Computed values

Fe₃V(PO₄)₆ (R3) by DFT-HSE06 -> calculated band gap 0.00 eV